{"formula": "Sn2SSeTe2", "sg": "P3m1, #156", "case": "+2% biaxial strain in the (0001) plane, other dimensions held", "xc": "rVV10", "remark": "doubtful: it relaxed to a cell whose proportions differ from the given one's by over 8%", "density of states N(E) averaged over approximately EF ± 0.2 eV [states/eV per atom]": 0.435, "strain energy [meV/atom]": 6.951, "mean in-plane stress σ∥ (positive = tensile) [GPa]": 1.908}
{"formula": "TiVMoGa", "sg": "F-43m", "xc": "r²SCAN", "density of states at the Fermi level [per eV per atom]": 0.42}
{"formula": "Sr2GaRuO6", "sg": "C2/m", "case": "(110) surface", "xc": "r²SCAN", "specific surface energy [J m-2]": 1.37}
{"formula": "α′-FeCo", "case": "(1 1 0) surface plane, slab: large", "xc": "BEEF-vdW, on RPBE's structures", "BEEF-vdW oxygen adsorption energy E_ads [eV]": -0.63}